HISS predicts that ordered AgZnInTe₁.₅Se₁.₅ [P1] has a cell volume (12 atoms) of 346.4 Å³.

PET-OMat-S (machine-learned potential) gives Y₂Pt₂O₅ [P4₂/m] a cell volume (Z = 2) of 232.0 Å³ and a volume per atom of 12.89 Å³.

GGA-PBEsol gives YAuOS [Cmme] a cell volume (Z = 4) of 273.3 Å³.

GGA-PBEsol predicts that KRb₂Ag₃O₆ [P2/m] has a cell volume (Z = 1) of 199.2 Å³.

r²SCAN+rVV10 predicts that EuAg2SiSe4 [I222] has a cell volume of 385.8 Å³ and a number of formula units Z of 2.

r2SCAN meta-GGA gives Cs4TlBi3 [Pmm2] a cell volume of 418.9 Å³, a number of formula units Z of 1 and a volume per atom of 52.36 Å³.

optB86b-vdW gives ZrSnS₃ [Pnma] a cell volume of 473.2 Å³ and a number of atoms in the cell of 20.

r²SCAN+rVV10 predicts that KAg₂Br₃ [Immm] has a cell volume of 339.7 Å³ and a number of formula units Z of 2.